Computed values

With r2SCAN+U+rVV10, we obtain for KCuMnCl6 (C2) a J<sub>s</sub> of 0.25 T.

Calculations on Yb2Cu(BO3)2 (C2/m) with DFT-r2SCAN yield a J<sub>s</sub> of 0.099 T and a degree of spin polarisation at the Fermi energy of -100 %.

With DFT-r2SCAN, we obtain for Am1 Cu1 F6 (Fm-3m) a J<sub>s</sub> of 0.33 T.

With r2SCAN+U, we obtain for Cu1 Fe1 O6 Sr2 (P4/mmm) a J<sub>s</sub> of 0.037 T and a degree of spin polarisation at the Fermi energy of -28 %.

Calculations on Ba5 In1 Pd2 (I4/mcm) with DFT-r2SCAN yield a J<sub>s</sub> of 0.016 T and a degree of spin polarisation at the Fermi energy of 2 %.

With r2SCAN+U, we obtain for Rb4U3O10 (Cmmm) a J<sub>s</sub> of 0.039 T.

Calculations on Cr1 Mo1 O4 (C2/c) with r2SCAN+U yield a J<sub>s</sub> of 0.65 T.

Calculations on Mg3FeSi2O8 (P21/c) with r2SCAN+U yield a J<sub>s</sub> of 0.32 T.

With DFT-r2SCAN, we obtain for Ba1 Cr1 S3 (Cm) a J<sub>s</sub> of 0.21 T and a degree of spin polarisation at the Fermi energy of 88 %.

With r2SCAN+U, we obtain for Ca1 F4 Ni1 (C2/c) a J<sub>s</sub> of 0.31 T.

Calculations on I8 Mn3 Na1 (R-3m) with r2SCAN+U+rVV10 yield a J<sub>s</sub> of 0.40 T and a degree of spin polarisation at the Fermi energy of 100 %.

With r2SCAN+U, we obtain for Cs2KPuBr5 (Cmc21) a J<sub>s</sub> of 0.18 T.

With r2SCAN+rVV10, we obtain for Ba7 Bi1 Te5 (Cmcm) a J<sub>s</sub> of 0.019 T and a degree of spin polarisation at the Fermi energy of 36 %.

Calculations on Ni4 Rh3 Zn1 (I4/mmm) with DFT-r2SCAN yield a J<sub>s</sub> of 0.66 T and a degree of spin polarisation at the Fermi energy of -67 %.

Calculations on Ag5 F8 Zn1 (I-4) with DFT-r2SCAN yield a J<sub>s</sub> of 0.064 T.

With DFT-r2SCAN, we obtain for Co2Ni6Rh (C2/m) a J<sub>s</sub> of 1.09 T and a degree of spin polarisation at the Fermi energy of -72 %.